DFT results

formula; symmetry; functional; result
Li4MgZn12Al12; I-43m; r2SCAN; unit cell volume (Z = 2) 886.8 Å³
triclinic Sr4GeSi3O8(OH)8; P1; r2SCAN; "unit cell volume 354.2 Å³; number of formula units Z 1"